First-principles data

TlPbAlF6 (Imma)
functional: DFT (r2SCAN)
theoretical least direct gap with spin-orbit coupling: 4.34 eV